DFT results

Calculations on Pb-site Mo (Mo<sub>Pb</sub>) in ordered PbZr<sub>0.5</sub>Ti<sub>0.5</sub>O<sub>3</sub> [R3m] (Wyckoff site 3a, (x, y, z) = (0, 0, 0), atomic chemical potentials minimizing the defect formation energy) with r2SCAN with HSE06 band edges yield a formation energy E<sub>f</sub> of the defect with charge +4 for a Fermi level at the top of the valence band of -4.94 eV, a formation energy E<sub>f</sub> of the defect with charge +3 for a Fermi level at the top of the valence band of -3.21 eV, a formation energy E<sub>f</sub> of the defect with charge +2 for a Fermi level at the top of the valence band of -1.26 eV, a formation energy E<sub>f</sub> of the defect with charge -1 for a Fermi level at the top of the valence band of 7.17 eV, a formation energy E<sub>f</sub> of the defect with charge -3 for a Fermi level at the top of the valence band of 13.71 eV and a formation energy E<sub>f</sub> of the defect with charge -4 for a Fermi level at the top of the valence band of 17.16 eV.
Calculations on Cd on Te's site in MgCd4Te5 [R3m] (site 3a at 0 0 0.75, in the growth that favours it most) with r2SCAN+rVV10 with HSE06 band edges (remark: further charges may be stable) yield a formation energy E<sub>f</sub> of the defect with charge +2 for a Fermi level at the top of the valence band of 0.34 eV, a formation energy E<sub>f</sub> of the defect with charge +1 for a Fermi level at the top of the valence band of 1.22 eV, a formation energy E<sub>f</sub> of the defect with charge 0 for a Fermi level at the top of the valence band of 2.00 eV, a formation energy E<sub>f</sub> of the defect with charge -1 for a Fermi level at the top of the valence band of 3.64 eV and a formation energy E<sub>f</sub> of the defect with charge -2 for a Fermi level at the top of the valence band of 5.61 eV.
Calculations on S on O's site in C17H17O5P [P21] (site 2a at -0.01 0.3 0.86, in equilibrium with the phases into which the crystal would decompose) with r2SCAN+rVV10 with HSE06 band edges yield a formation energy E<sub>f</sub> of the defect with charge 0 for a Fermi level at the top of the valence band of 0.01 eV.
With r2SCAN with HSE06 band edges, we obtain for In-site Mn (Mn<sub>In</sub>) in ordered In<sub>0.25</sub>Al<sub>0.75</sub>N [Cm] (in equilibrium with the host's decomposition products) a formation energy E<sub>f</sub> of the defect with charge +2 for a Fermi level at the top of the valence band of -2.06 eV and a formation energy E<sub>f</sub> of the defect with charge -1 for a Fermi level at the top of the valence band of 2.80 eV.
Calculations on Hg-site Li (Li<sub>Hg</sub>) in ordered Hg<sub>0.5</sub>Zn<sub>0.5</sub>S [P-4m2] (in the growth limit that most favours this defect) with r2SCAN with HSE06 band edges yield a formation energy E<sub>f</sub> of the defect with charge +1 for a Fermi level at the top of the valence band of 0.55 eV and a formation energy E<sub>f</sub> of the defect with charge -1 for a Fermi level at the top of the valence band of 0.85 eV.
With r2SCAN+rVV10 with HSE06 band edges, we obtain for O-site N (N<sub>O</sub>) in C<sub>19</sub>H<sub>13</sub>BrO<sub>3</sub>S [P-1] (Wyckoff 2i, x = 0.28, y = 0.72, z = 0.01, at equilibrium with the decomposition phases) a formation energy E<sub>f</sub> of the defect with charge +1 for a Fermi level at the top of the valence band of 2.34 eV, a formation energy E<sub>f</sub> of the defect with charge 0 for a Fermi level at the top of the valence band of 1.75 eV and a formation energy E<sub>f</sub> of the defect with charge -1 for a Fermi level at the top of the valence band of 3.25 eV.
Calculations on Ba-site K (K<sub>Ba</sub>) in AgLaBaSe<sub>2</sub>S [Cmcm] (in the growth limit that most favours this defect) with r2SCAN+rVV10 with HSE06 band edges (remark: further charges may be stable) yield a formation energy E<sub>f</sub> of the defect with charge -1 for a Fermi level at the top of the valence band of 1.07 eV.
Calculations on Mg-site Al (Al<sub>Mg</sub>) in geikielite (TiMgO<sub>3</sub>) (in the growth limit that most favours this defect) with r2SCAN with HSE06 band edges (remark: further charges may be stable) yield a formation energy E<sub>f</sub> of the defect with charge +1 for a Fermi level at the top of the valence band of -3.77 eV and a formation energy E<sub>f</sub> of the defect with charge 0 for a Fermi level at the top of the valence band of 0.57 eV.
With r2SCAN+rVV10 with HSE06 band edges, we obtain for Cd-site Ag (Ag<sub>Cd</sub>) in K2NiF4-type CdRb<sub>2</sub>Cl<sub>4</sub> (in the growth limit that most favours this defect) a formation energy E<sub>f</sub> of the defect with charge +3 for a Fermi level at the top of the valence band of 0.24 eV, a formation energy E<sub>f</sub> of the defect with charge +1 for a Fermi level at the top of the valence band of -0.17 eV, a formation energy E<sub>f</sub> of the defect with charge 0 for a Fermi level at the top of the valence band of 0.66 eV and a formation energy E<sub>f</sub> of the defect with charge -1 for a Fermi level at the top of the valence band of 2.53 eV.
With r2SCAN with HSE06 band edges, we obtain for S-site N (N<sub>S</sub>) in SnCdLi<sub>2</sub>S<sub>4</sub> [Pmn2<sub>1</sub>] (Wyckoff site 2a, (x, y, z) = (0, 0.68, 0.63), atomic chemical potentials minimizing the defect formation energy) a formation energy E<sub>f</sub> of the defect with charge +3 for a Fermi level at the top of the valence band of 2.41 eV, a formation energy E<sub>f</sub> of the defect with charge +2 for a Fermi level at the top of the valence band of 2.58 eV, a formation energy E<sub>f</sub> of the defect with charge 0 for a Fermi level at the top of the valence band of 3.45 eV and a formation energy E<sub>f</sub> of the defect with charge -1 for a Fermi level at the top of the valence band of 4.85 eV.
Calculations on interstitial O (O<sub>i</sub>) in Y<sub>2</sub>CaO<sub>4</sub> [Cmcm] (in the growth limit that most favours this defect) with r2SCAN with HSE06 band edges yield a formation energy E<sub>f</sub> of the defect with charge +1 for a Fermi level at the top of the valence band of 1.14 eV, a formation energy E<sub>f</sub> of the defect with charge 0 for a Fermi level at the top of the valence band of 2.00 eV, a formation energy E<sub>f</sub> of the defect with charge -1 for a Fermi level at the top of the valence band of 4.95 eV and a formation energy E<sub>f</sub> of the defect with charge -2 for a Fermi level at the top of the valence band of 7.51 eV.
Calculations on Cd-site Ag (Ag<sub>Cd</sub>) in cubic CdS [F-43m] (in the growth limit that most favours this defect) with r2SCAN with HSE06 band edges (remark: further charges may be stable) yield a formation energy E<sub>f</sub> of the defect with charge +3 for a Fermi level at the top of the valence band of 1.83 eV, a formation energy E<sub>f</sub> of the defect with charge +2 for a Fermi level at the top of the valence band of 1.20 eV, a formation energy E<sub>f</sub> of the defect with charge +1 for a Fermi level at the top of the valence band of 1.21 eV, a formation energy E<sub>f</sub> of the defect with charge 0 for a Fermi level at the top of the valence band of 0.84 eV and a formation energy E<sub>f</sub> of the defect with charge -1 for a Fermi level at the top of the valence band of 1.75 eV.
With r2SCAN with HSE06 band edges, we obtain for interstitial Mg (Mg<sub>i</sub>) in Mg<sub>2</sub>GeO<sub>4</sub> [Imma] (in the growth limit that most favours this defect) (remark: further charges may be stable) a formation energy E<sub>f</sub> of the defect with charge +2 for a Fermi level at the top of the valence band of -2.30 eV.
With r2SCAN+rVV10 with HSE06 band edges, we obtain for a H monovacancy (V<sub>H</sub>) in C<sub>18</sub>H<sub>15</sub>CrNO<sub>3</sub> [P-1] (Wyckoff 2i, x = 0.18, y = 0.81, z = 0.85, at equilibrium with the decomposition phases) (remark: further charges may be stable) a formation energy E<sub>f</sub> of the defect with charge 0 for a Fermi level at the top of the valence band of 2.09 eV and a formation energy E<sub>f</sub> of the defect with charge -1 for a Fermi level at the top of the valence band of 5.29 eV.
Calculations on antisite Se on the S sublattice (Se<sub>S</sub>) in ordered BeSe<sub>0.5</sub>S<sub>0.5</sub> [I-42d] (in the growth limit that most favours this defect) with r2SCAN with HSE06 band edges yield a formation energy E<sub>f</sub> of the defect with charge 0 for a Fermi level at the top of the valence band of 0.03 eV.
Calculations on O-site N (N<sub>O</sub>) in MgSnB<sub>2</sub>O<sub>6</sub> [R-3] (in the growth limit that most favours this defect) with r2SCAN with HSE06 band edges yield a formation energy E<sub>f</sub> of the defect with charge +3 for a Fermi level at the top of the valence band of 0.02 eV, a formation energy E<sub>f</sub> of the defect with charge +2 for a Fermi level at the top of the valence band of 0.31 eV, a formation energy E<sub>f</sub> of the defect with charge +1 for a Fermi level at the top of the valence band of 1.40 eV, a formation energy E<sub>f</sub> of the defect with charge 0 for a Fermi level at the top of the valence band of 2.84 eV and a formation energy E<sub>f</sub> of the defect with charge -1 for a Fermi level at the top of the valence band of 6.15 eV.
With r2SCAN with HSE06 band edges, we obtain for interstitial F (F<sub>i</sub>) in YF<sub>3</sub> [P-3c1] (in the growth limit that most favours this defect) a formation energy E<sub>f</sub> of the defect with charge +1 for a Fermi level at the top of the valence band of 1.51 eV, a formation energy E<sub>f</sub> of the defect with charge 0 for a Fermi level at the top of the valence band of 2.33 eV and a formation energy E<sub>f</sub> of the defect with charge -1 for a Fermi level at the top of the valence band of 4.68 eV.
With r2SCAN with HSE06 band edges, we obtain for Mg-site Ni (Ni<sub>Mg</sub>) in Mg<sub>4</sub>Bi<sub>2</sub>O<sub>9</sub> [P-3c1] (Wyckoff position 4d (1/3, 2/3, 0.02), in equilibrium with the host's decomposition products) a formation energy E<sub>f</sub> of the defect with charge +2 for a Fermi level at the top of the valence band of -2.09 eV and a formation energy E<sub>f</sub> of the defect with charge 0 for a Fermi level at the top of the valence band of 1.08 eV.
Calculations on an O monovacancy (V<sub>O</sub>) in double perovskite YSr<sub>2</sub>SbO<sub>6</sub> (Wyck. 4e, frac. coords 0.19 0.02 0.27, defect's lowest-energy growth limit) with r2SCAN with HSE06 band edges (remark: further charges may be stable) yield a formation energy E<sub>f</sub> of the defect with charge +2 for a Fermi level at the top of the valence band of -3.86 eV, a formation energy E<sub>f</sub> of the defect with charge +1 for a Fermi level at the top of the valence band of -1.13 eV and a formation energy E<sub>f</sub> of the defect with charge 0 for a Fermi level at the top of the valence band of 1.71 eV.
With r2SCAN with HSE06 band edges, we obtain for Mg-site Cr (Cr<sub>Mg</sub>) in ordered Mg<sub>0.25</sub>Zn<sub>0.75</sub>Se [P-43m] (in the growth limit that most favours this defect) a formation energy E<sub>f</sub> of the defect with charge +2 for a Fermi level at the top of the valence band of -0.43 eV, a formation energy E<sub>f</sub> of the defect with charge +1 for a Fermi level at the top of the valence band of -0.16 eV, a formation energy E<sub>f</sub> of the defect with charge 0 for a Fermi level at the top of the valence band of 0.79 eV and a formation energy E<sub>f</sub> of the defect with charge -1 for a Fermi level at the top of the valence band of 3.01 eV.
Calculations on F on Te's site in Ag2CdSiTe4 [I-42m] (in the growth that favours it most) with r2SCAN+rVV10 with HSE06 band edges (remark: further charges may be stable) yield a formation energy E<sub>f</sub> of the defect with charge +1 for a Fermi level at the top of the valence band of 1.22 eV and a formation energy E<sub>f</sub> of the defect with charge -1 for a Fermi level at the top of the valence band of 3.15 eV.
With r2SCAN with HSE06 band edges, we obtain for Na at an interstitial site (Na<sub>i</sub>) in α-quartz SiO<sub>2</sub> (in the growth limit that most favours this defect) (remark: further charges may be stable) a formation energy E<sub>f</sub> of the defect with charge +1 for a Fermi level at the top of the valence band of -4.01 eV and a formation energy E<sub>f</sub> of the defect with charge 0 for a Fermi level at the top of the valence band of 2.30 eV.
Calculations on Al-site Ti (Ti<sub>Al</sub>) in Al<sub>2</sub>BeSiN<sub>4</sub> [I-42m] (in the growth limit that most favours this defect) with r2SCAN with HSE06 band edges (remark: further charges may be stable) yield a formation energy E<sub>f</sub> of the defect with charge +1 for a Fermi level at the top of the valence band of -1.43 eV.
Calculations on interstitial Li in KH [Fm-3m] (in equilibrium with the phases into which the crystal would decompose) with r2SCAN with HSE06 band edges yield a formation energy E<sub>f</sub> of the defect with charge +1 for a Fermi level at the top of the valence band of -2.15 eV and a formation energy E<sub>f</sub> of the defect with charge 0 for a Fermi level at the top of the valence band of 2.21 eV.
With r2SCAN with HSE06 band edges, we obtain for antisite Ni on the Mg sublattice (Ni<sub>Mg</sub>) in NiMgLa<sub>2</sub>O<sub>6</sub> [R-3] (in the growth limit that most favours this defect) a formation energy E<sub>f</sub> of the defect with charge 0 for a Fermi level at the top of the valence band of 0.09 eV.
With r2SCAN with HSE06 band edges, we obtain for La-site Tb (Tb<sub>La</sub>) in rhombohedral LaOF (in the growth limit that most favours this defect) (remark: further charges may be stable) a formation energy E<sub>f</sub> of the defect with charge +1 for a Fermi level at the top of the valence band of -0.48 eV, a formation energy E<sub>f</sub> of the defect with charge 0 for a Fermi level at the top of the valence band of 0.33 eV and a formation energy E<sub>f</sub> of the defect with charge -1 for a Fermi level at the top of the valence band of 5.54 eV.
Calculations on S-site Cl (Cl<sub>S</sub>) in tetragonal PdS (in the growth limit that most favours this defect) with r2SCAN with HSE06 band edges (remark: further charges may be stable) yield a formation energy E<sub>f</sub> of the defect with charge +1 for a Fermi level at the top of the valence band of -0.36 eV and a formation energy E<sub>f</sub> of the defect with charge 0 for a Fermi level at the top of the valence band of 0.48 eV.
Calculations on Lu-site Nd (Nd<sub>Lu</sub>) in TaLuO<sub>4</sub> [I4<sub>1</sub>/a] (in the growth limit that most favours this defect) with r2SCAN with HSE06 band edges (remark: further charges may be stable) yield a formation energy E<sub>f</sub> of the defect with charge 0 for a Fermi level at the top of the valence band of 0.35 eV.
Calculations on Mg on Li's site in K2LiGaF6 [Fm-3m] (in the growth that favours it most) with r2SCAN with HSE06 band edges (remark: further charges may be stable) yield a formation energy E<sub>f</sub> of the defect with charge +1 for a Fermi level at the top of the valence band of -5.54 eV and a formation energy E<sub>f</sub> of the defect with charge -1 for a Fermi level at the top of the valence band of 9.80 eV.
With r2SCAN+rVV10 with HSE06 band edges, we obtain for P-site C (C<sub>P</sub>) in AlSr<sub>3</sub>P<sub>3</sub> [Cmce] (8f position, fractional coordinates 0, 0.21, 0.4, synthesis conditions most favouring the defect) a formation energy E<sub>f</sub> of the defect with charge +2 for a Fermi level at the top of the valence band of 1.37 eV, a formation energy E<sub>f</sub> of the defect with charge 0 for a Fermi level at the top of the valence band of 1.76 eV and a formation energy E<sub>f</sub> of the defect with charge -1 for a Fermi level at the top of the valence band of 2.50 eV.
Calculations on Sn-site Al (Al<sub>Sn</sub>) in chalcopyrite SnZnSb<sub>2</sub> (in the growth limit that most favours this defect) with r2SCAN+rVV10 with HSE06 band edges yield a formation energy E<sub>f</sub> of the defect with charge 0 for a Fermi level at the top of the valence band of 0.19 eV and a formation energy E<sub>f</sub> of the defect with charge -1 for a Fermi level at the top of the valence band of 0.20 eV.
Calculations on S-site F (F<sub>S</sub>) in Ag<sub>3</sub>LaP<sub>2</sub>S<sub>8</sub> [C2/c] (8f position, fractional coordinates 0.14, 0.25, 0.31, synthesis conditions most favouring the defect) with r2SCAN with HSE06 band edges yield a formation energy E<sub>f</sub> of the defect with charge +1 for a Fermi level at the top of the valence band of 0.17 eV and a formation energy E<sub>f</sub> of the defect with charge -1 for a Fermi level at the top of the valence band of 3.03 eV.